r²SCAN run on Pd-In compound Pd3In (R-3m) finished: unit cell volume (hexagonal axes) = 191.8 Å³, number of atoms in the cell = 12, volume per atom = 15.98 Å³
GGA-PBEsol run on Pd-Pt-Ni compound PdPtNi6 (P4/mmm) finished: unit cell volume = 92.85 Å³, number of atoms in the cell = 8
GGA-PBEsol run on Mn-Fe-Pt-Ni compound Mn3Fe3PtNi (P4mm) finished: volume of the conventional unit cell = 88.75 Å³, number of atoms in the cell = 8
SOGGA run on Ta2Nb2CN (P3m1) finished: unit-cell volume = 80.59 Å³, number of formula units Z = 1
GGA-PBEsol run on zirconium tin oxide (ZrSnO4) (C2) finished: unit cell volume (24 atoms) = 605.0 Å³
GGA-PBEsol run on Sc-Ir-Zn compound Sc2IrZn (Fm-3m) finished: unit-cell volume (16 atoms) = 271.2 Å³
PET-OMat-S (machine-learned potential) run on Fe-Co-Ni compound Fe6CoNi (P4/mmm) finished: volume of the conventional unit cell = 92.26 Å³, number of atoms in the cell = 8
HSE run on Cu4SiAs3P5 (P-1) finished: unit cell volume = 457.6 Å³, number of formula units Z = 2
r²SCAN run on ZrNiSi2 (P4/nmm) finished: unit cell volume = 121.4 Å³, number of formula units Z = 2
GGA-PBEsol run on CsRbZn2P2 (P-3m1) finished: cell volume = 157.7 Å³, number of formula units Z = 1
PET-OMat-S (machine-learned potential) run on SrO2 (I4/mmm) finished: unit cell volume = 87.11 Å³, number of atoms in the cell = 6
GGA-PBEsol run on KYS2 (R-3m) finished: cell volume V (hexagonal axes, Z = 3) = 300.7 Å³
GGA-PBEsol run on GaAlPAs (Cm) finished: conventional cell volume (8 atoms) = 172.0 Å³
r²SCAN run on Ti-Au-In-Ga compound TiAuInGa (Pmmm) finished: unit cell volume (4 atoms) = 70.31 Å³
GGA-PBEsol run on delafossite CuAlO2 (R-3m) finished: volume of the conventional unit cell (hexagonal axes, Z = 3) = 119.1 Å³
HSE06+D3 run on Bi2Sb4SeTe8 (P3m1) finished: cell volume V (Z = 1) = 484.3 Å³, volume per atom = 32.29 Å³